## RbPdNiF5 (Imma)
PBE+U results
magnetic moment per formula unit: 0.00 μB

## NbVI6 (P-31m, No. 162)
LDA results
remark: other calculations of this phase find no net moment
magnetic moment per formula unit: 2.78 μB

## NaLaS2 (I41/amd, No. 141)
r2SCANh results
magnetic moment per formula unit: 0.00 μB

## Fr2Pd3NpS6 (Fmmm, No. 69)
r2SCAN+rVV10 results
magnetic moment per formula unit: 0.00 μB

## RbCrSe2 (R3m, No. 160)
r2SCAN+SOC results
magnetic moment per formula unit: 3.00 μB

## CuPdS2 (P42/mmc, No. 131)
r²SCAN results
magnetic moment per formula unit: 0.00 μB

## Cu2HgSiS4 (I-42m, No. 121)
HSEsol results
magnetic moment per formula unit: 0.00 μB

## Ba2MgP2 (Ibam, No. 72)
r²SCAN results
magnetic moment per formula unit: 0.00 μB

## Sb2O3 (P3221, No. 154)
GGA-PBE results
magnetic moment per formula unit: 0.00 μB

## CsFeO2 (P63mc, No. 186)
r2SCAN+U results
magnetic moment per formula unit: 0.00 μB

## Sr4CoAg3 (R-3m, No. 166)
PBEsol+SOC results
remark: not the ground state
magnetic moment per formula unit: 0.69 μB

## ReNiPt4Ga2 (R-3m, No. 166)
GGA-PBEsol results
remark: doubtful; another spin order may be lower
magnetic moment per formula unit: 1.42 μB

## WVS4 (P-6m2)
LDA results
magnetic moment per formula unit: 0.25 μB

## VCoSbAs (P3m1)
r²SCAN results
magnetic moment per formula unit: 0.00 μB

## B20 FeGe (P213, No. 198)
r2SCAN+rVV10 results
magnetic moment per formula unit: 2.00 μB

## BeCr6GeO12 (R3c)
r2SCAN+U results
magnetic moment per formula unit: 0.00 μB

## Ba3BiO (P63/mmc)
r²SCAN results
remark: the magnetic order is undecided
magnetic moment per formula unit: 0.73 μB

## KBeAlAs2 (I-4m2, No. 119)
r2SCAN+rVV10 results
magnetic moment per formula unit: 0.00 μB

## Fe2CoPt (Cmcm, No. 63)
GGA-PBEsol results
remark: another spin order may be lower
magnetic moment per formula unit: 7.38 μB

## Li7AsTe2 (Cmcm, No. 63)
r2SCAN+rVV10 results
magnetic moment per formula unit: 0.00 μB

## InO (I4/mmm, No. 139)
revTPSS results
magnetic moment per formula unit: 0.00 μB

## Na2BrCl5 (R-3m)
r2SCAN+rVV10 results
magnetic moment per formula unit: 0.00 μB

## Ca3GaAs3 (Pnma, No. 62)
r²SCAN results
magnetic moment per formula unit: 0.00 μB

## Ca2LuO2N (I4/mmm, No. 139)
r²SCAN results
magnetic moment per formula unit: 0.00 μB

## Sr2Ag2O3 (Fdd2)
HSE06 results
magnetic moment per formula unit: 0.00 μB

## Nb3C (P21/m, No. 11)
r²SCAN results
magnetic moment per formula unit: 0.00 μB

## bixbyite-type Zr2ON2 (Ibca, No. 73)
r2SCANh results
magnetic moment per formula unit: 0.00 μB

## Sc8ZrN6 (R-3, No. 148)
r²SCAN results
magnetic moment per formula unit: 0.00 μB

## LiN3 (C2/m, No. 12)
r2SCAN+rVV10 results
magnetic moment per formula unit: 0.00 μB

## Nb2Te5 (Cmcm, No. 63)
r2SCAN+rVV10 results
remark: the magnetic order is undecided
magnetic moment per formula unit: 0.00 μB

## In4Sb2Se9 (P21/m, No. 11)
r2SCAN+rVV10 results
magnetic moment per formula unit: 0.00 μB

## Li2Si4O9 (R3, No. 146)
r2SCAN+rVV10 results
magnetic moment per formula unit: 0.00 μB